When Pb3HgRu4O14 (space group C2) is calculated with r²SCAN, the total magnetic moment per formula unit is 0.00 μB. When Ruddlesden-Popper SrLa₂Al₂O₇ is calculated with HSE06, the total magnetic moment per formula unit is 0.00 μB.